Calculated properties

## Li4Sn3O8 (#166)
DFT-r2SCAN results
volume of the unit cell (hexagonal axes, 45 atoms): 510.3 Å³